Simulation summary

## Sr3Mn2WO9 (P-3m1)
r2SCAN meta-GGA results
Curie temperature (Tc): 335 K
mean-field transition temperature TMF: 712 K
asymptotic Curie temperature: 712 K
width of the magnon spectrum: 187 meV

## Hf2CrAl (P4/mmm)
r2SCAN meta-GGA results
Curie temperature (Tc): 285 K
mean-field transition temperature TMF: 406 K
asymptotic Curie temperature: 406 K
width of the magnon spectrum: 442 meV

## monoclinic V2OF7 (Pc)
r2SCAN+U+rVV10 results
Curie temperature (Tc): 1.3 K
mean-field transition temperature TMF: 1.9 K
asymptotic Curie temperature: 1.9 K
width of the magnon spectrum: 1.9 meV
spin-wave stiffness coefficient: 3.6 meV Å²
micromagnetic exchange constant: 0.01 pJ/m

## monoclinic LaAg2F6 (C2/m)
r2SCAN meta-GGA results
Curie temperature (Tc): 94 K
mean-field transition temperature TMF: 178 K
asymptotic Curie temperature: 178 K
width of the magnon spectrum: 372 meV

## monoclinic KMnF4 (potassium tetrafluoromanganate(III)) (P21/c)
r2SCAN+U results
Curie temperature (Tc): 25 K
mean-field transition temperature TMF: 60 K
asymptotic Curie temperature: 60 K
width of the magnon spectrum: 15 meV
measured: Curie-Weiss temperature = -45 K (powder, magnetic susceptibility)

## CoFeAlO4 (P41)
r2SCAN meta-GGA results
Curie temperature (Tc): 318 K
mean-field transition temperature TMF: 502 K
asymptotic Curie temperature: -461 K
width of the magnon spectrum: 126 meV
measured: CoFeAlO4 (Fd-3m): Curie temperature = 420 K

## rhombohedral GaVF6 (R-3)
r2SCAN+U results
Curie temperature (Tc): 1.0 K
mean-field transition temperature TMF: 1.4 K
asymptotic Curie temperature: 1.4 K
width of the magnon spectrum: 0.76 meV
spin-wave stiffness coefficient: 1.3 meV Å²
micromagnetic exchange constant: 0.01 pJ/m

## hexagonal YRu3Si2 (P6/mmm)
r2SCAN meta-GGA results
Curie temperature (Tc): 124 K
mean-field transition temperature TMF: 165 K
asymptotic Curie temperature: 165 K
width of the magnon spectrum: 435 meV